DFT results

Calculations on the (10-10) surface of Ti6CuTe2 (P-62m) (6.1 Å film) with HSE06 yield a density of states within about 0.2 eV of the Fermi energy of 0.830 states/eV per atom.
Calculations on Sn3Ge5 (P-4m2, no. 115) (+1.5% biaxial strain in the (110) plane) with vdW-DF-C09 yield a density of states within about 0.2 eV of the Fermi energy of 0.064 states/eV per atom.
With r²SCAN, we obtain for TaMo7 (I4/mmm, no. 139) a density of states within about 0.2 eV of the Fermi energy of 0.502 states/eV per atom.
Calculations on ZrGe (Pnma, no. 62) (-0.75% biaxial strain in the (001) plane) with PBEsol yield a density of states within about 0.2 eV of the Fermi energy of 0.232 states/eV per atom, a strain energy of 2.016 meV atom⁻¹ and an average in-plane stress (tensile positive) of -2.182 GPa.
With PBEsol, we obtain for Mo2RhAl (P4/mmm, no. 123) a density of states within about 0.2 eV of the Fermi energy of 0.576 states/eV per atom and an average band velocity magnitude at EF of 3.591 10⁵ m/s.
Calculations on Ir3Ga2Al (P4/mmm) with r²SCAN yield a density of states within about 0.2 eV of the Fermi energy of 0.359 states/eV per atom.
Calculations on Ag8Al (I4/mmm) (-1.5% biaxial strain in the (110) plane) with LDA yield a density of states within about 0.2 eV of the Fermi energy of 0.282 states/eV per atom.
Calculations on TiFeNi2 (I4/mmm, no. 139) (on the lattice of TiFePt2) with r²SCAN (remark: doubtful) yield a density of states within about 0.2 eV of the Fermi energy of 0.721 states/eV per atom, an average band velocity magnitude at EF of 3.243 10⁵ m/s, a spin polarization around the Fermi energy of -29.55 %, an arithmetic mean of the Voigt and Reuss shear moduli of 45.03 GPa, a polycrystalline Young's modulus (Hill) of 109.3 GPa and a C11 of 94.69 GPa.
Calculations on Ca2PSb2 (Immm) with r²SCAN yield a density of states within about 0.2 eV of the Fermi energy of 0.237 states/eV per atom.
With r²SCAN, we obtain for La2Au4ZnGaIn2 (C222, no. 21) a density of states within about 0.2 eV of the Fermi energy of 0.577 states/eV per atom, an arithmetic mean of the Voigt and Reuss shear moduli of 15.50 GPa, a polycrystalline Young's modulus (Hill) of 44.00 GPa, a Poisson's ratio (Voigt–Reuss–Hill average) of 0.419, a polycrystalline longitudinal sound velocity of 3.258 km s⁻¹ and an aggregate shear-wave velocity VS of 1.214 km s⁻¹.
With revTPSS, we obtain for Nb4V2Mo3 (P-3m1, no. 164) a density of states within about 0.2 eV of the Fermi energy of 1.048 states/eV per atom.
With r²SCAN, we obtain for Cu6Zn5Al (010) (Cmmm, no. 65) (18.9 Å film) a density of states within about 0.2 eV of the Fermi energy of 0.258 states/eV per atom.